First-principles data

We ran r2SCAN on the (P_Si–Bi_Si) defect complex in silicon and found that its binding energy (positive if they attract) (Bi_Si(+1) + P_Si(+1) → Bi_Si–P_Si(+2)) is -0.45 eV.

We ran r2SCAN on the (Sr_Hf–C_O) defect complex in monoclinic hafnium oxide (#14) (remark: C_O–Sr_Hf(+4) may not be converged; the host may rearrange around C_O(+6); C_O(+6) may not be converged) and found that its binding energy (positive if they attract) (C_O(+6) + Sr_Hf(-2) → C_O–Sr_Hf(+4)) is 3.31 eV.

We ran r2SCAN on the (Sr_Hf–Mg_Hf) defect complex in ordered Hf0.5Zr0.5O2 (#7) (an ordered alloy) (remark: the host may rearrange around Mg_Hf(0)) and found that its binding energy (positive if they attract) (Mg_Hf(0) + Sr_Hf(0) → Mg_Hf–Sr_Hf(0)) is 1.40 eV.

We ran HSE06 on Al on Ga's site next to a vacancy of Zn in InGaZnO4 (P2/m) (an ordered alloy) (remark: the host may rearrange around Al_Ga–v_Zn(+1); a lower state of Al_Ga–v_Zn(+1) may be missing; Al_Ga–v_Zn can rearrange into a lower defect; the host may rearrange around v_Zn(+1); a lower state of v_Zn(+1) may be missing) and found that its binding energy (positive if they attract) (Al_Ga(0) + v_Zn(+1) → Al_Ga–v_Zn(+1)) is 0.04 eV.

We ran PBE0 on the (Zr_Al–Be_Al) defect complex in aluminum nitride and found that its binding energy (positive if they attract) (Be_Al(0) + Zr_Al(+1) → Be_Al–Zr_Al(+1)) is 0.20 eV, its binding energy (positive if they attract) (Be_Al(-1) + Zr_Al(+1) → Be_Al–Zr_Al(0)) is 0.76 eV and its binding energy (positive if they attract) (Be_Al(-1) + Zr_Al(0) → Be_Al–Zr_Al(-1)) is 0.34 eV.

When the (Ca_Zr–Ca_Zr) defect complex in monoclinic zirconia is calculated with PBE0 (remark: the host may rearrange around Ca_Zr–Ca_Zr(-2); the host may rearrange around Ca_Zr(0)), the binding energy (positive if they attract) (Ca_Zr(-2) + Ca_Zr(0) → Ca_Zr–Ca_Zr(-2)) is 0.81 eV.

When the (P_N–C_Ga) defect complex in gallium nitride is calculated with HSE06 (remark: C_Ga–P_N(+5) may not be converged; C_Ga–P_N can rearrange into a lower defect), the binding energy (positive if they attract) (C_Ga(+2) + P_N(+1) + 2 h⁺ → C_Ga–P_N(+5)) is 2.81 eV.

We ran PBE0 on the (V_Al–Ga_Al) defect complex in theta-alumina (#12) (remark: Ga_Al–v_Al(-3) may not be converged; v_Al(-3) may not be converged) and found that its binding energy (positive if they attract) (Ga_Al(0) + v_Al(-3) → Ga_Al–v_Al(-3)) is 0.13 eV.

When the (N_O–Mg_In) defect complex in cubic indium oxide is calculated with r2SCAN, the binding energy (positive if they attract) (Mg_In(-1) + N_O(+3) → Mg_In–N_O(+2)) is 2.26 eV, the binding energy (positive if they attract) (Mg_In(-1) + N_O(+2) → Mg_In–N_O(+1)) is 1.57 eV and the binding energy (positive if they attract) (Mg_In(-1) + N_O(0) → Mg_In–N_O(-1)) is -0.13 eV.

We ran r2SCAN on the (N_O–Cu_Zn) defect complex in zinc oxide (remark: the host may rearrange around N_O(+3)) and found that its binding energy (positive if they attract) (Cu_Zn(0) + N_O(+3) → Cu_Zn–N_O(+3)) is 1.47 eV.

We ran HSE06 on the (Sn_Si–F_O) defect complex in alpha-quartz silica (remark: the host may rearrange around F_O(0)) and found that its binding energy (positive if they attract) (between neutral defects) is 2.27 eV.